Computed values

At the r2SCAN level, orthorhombic MgPdGa (Pnma) shows an average Bader volume of Mg of 6.1 Å3, an average Bader volume of Pd of 25.4 Å3 and an average Bader volume of Ga of 17.8 Å3. At the r²SCAN + spin-orbit coupling level, monoclinic BaAgAsTe₃ (P2₁/m) shows a VB spin splitting of 0.00 meV, a linear spin-splitting coefficient for holes of 0.00 eV Å, a spin splitting of the conduction band of 0.00 meV and a k-linear conduction-band spin-splitting coefficient of 0.00 eV Å. At the r2SCAN level, orthorhombic Rh₅Zn (Cmmm) shows a mean Bader effective charge QB of Rh of -0.10 e and a mean Bader effective charge QB of Zn of 0.52 e. According to r2SCAN, triclinic Gd₄Hf₃O₁₂ (P1̄) (at 600 K) has a 3rd-order/2nd-order force ratio in percent for thermal displacements with classical statistics of 20, a percent 4-phonon contribution to τ⁻¹ of heat-carrying phonons of 7 and a coherence contribution to lattice thermal conductivity in percent of 19. According to HSE06 + spin-orbit coupling, the Ga₀.₄₃₇₅Al₀.₅₆₂₅N/In₀.₀₆₂₅Al₀.₆₂₅Ga₀.₃₁₂₅N heterojunction grown on GaN(0001) (remark: this method failed a lab check: barrier for holes) has a valence-band offset (Ga0.4375Al0.5625N minus In0.0625Al0.625Ga0.3125N) of 0.070 eV. At the r²SCAN+rVV10 with HSE06 band edges level, Sb substituting for Te (Sb_{Te}) in orthorhombic Rb₂Te₃ (Pnma) (site 4c at 0.38 0.25 0.17, in the growth that favours it most) shows a defect formation energy at mid-gap of 0.61 eV. At the r²SCAN+rVV10 level, trigonal La₂YSe₃ (P3̄m1) shows an unscreened free-carrier plasma energy ħω_p of 5.25 eV, a minimum principal-axis bare plasma energy ħω_p,min of 5.12 eV, a lowest bulk plasmon energy of 11.60 eV, a negative of the ratio of the real to the imaginary part of the permittivity at 633 nm of 0.91, a total solar absorptance of an opaque surface of 39 % and a T_lum (film thickness 10 nm) of 71 %. At the r2SCAN level, rhombohedral Hf₂GeAs (R3̄m) shows an unscreened free-carrier plasma energy ħω_p of 5.37 eV, a minimum principal-axis bare plasma energy ħω_p,min of 5.26 eV, a lowest bulk plasmon energy of 18.96 eV, a total solar absorptance of an opaque surface of 51 %, a T_lum (film thickness 10 nm) of 27 % and a hyperbolic spectral bandwidth Δ(ħω) of 0.00 eV. At the rVV10 level, trigonal VPtTe₄ (P3̄m1) shows an elastic stiffness coefficient c13 of 30.16 GPa, an elastic stiffness coefficient c33 of 52.76 GPa, an elastic stiffness coefficient c44 of 19.39 GPa, a largest on-site spin moment of 1.792 Bohr magnetons and a Poisson's ratio (Hill) of 0.340. At the r²SCAN+rVV10 level, triclinic C₂₂H₂₈Cd₂Cl₂N₄O₆ (P1̄) shows an elastic tensor component C24 of -4.9 GPa, an elastic tensor component C25 of -0.8 GPa, an elastic tensor component C26 of 2.2 GPa, an elastic tensor component C34 of 0.9 GPa, an elastic tensor component C35 of 6.2 GPa and an elastic tensor component C36 of 0.8 GPa. According to r2SCAN, the cubic Sc₄Ir₇Ge₆ (1 1 0) surface (Im3̄m) (Sc₂IrGe₂-terminated, with 2 Ir beneath) has a work function Φ of 3.7 eV. According to r²SCAN+rVV10 with HSE06 band edges, the monoclinic MgV₂O₆(001)/rhombohedral GeTe(112̄0) heterojunction has a valence-band offset (MgV₂O₆ minus GeTe) of -3.52 eV and a conduction-band offset (MgV₂O₆ minus GeTe) of -0.24 eV. At the r2SCAN level, monoclinic Mg₄PdAu₅ (C2/m) shows a reflectance at a wavelength of 450 nm of 70 %, a reflectance at a wavelength of 550 nm of 77 %, a reflectance at a wavelength of 633 nm of 79 % and a reflectance at a wavelength of 650 nm of 79 %. At the HSE06 + spin-orbit coupling level, monoclinic ScSeS (C2/m) shows an intrinsic conductivity per unit relaxation time (σ/τ) at T = 600 K of 0.0012 ×10¹⁸ per Ω m s and an intrinsic conductivity per unit relaxation time (σ/τ) at T = 900 K of 0.046 ×10¹⁸ per Ω m s. According to r²SCAN shifted to the HSE06 gap, trigonal Rb₃Gd(BO₃)₂ (P3̄m1) has a RI (long-wavelength limit) of 1.66, an optical permittivity ε_opt of 2.76, a RI at 589 nm of 1.68, a Δn(λ → ∞) of 0.043, an optical birefringence at 589 nm of 0.046 and an Abbe number of 53. At the r²SCAN+U+rVV10 level, CoZrBr6 (C2/c) shows an energy above the ground-state hull of 3 meV per atom and a ρ of 4.50 g/cc.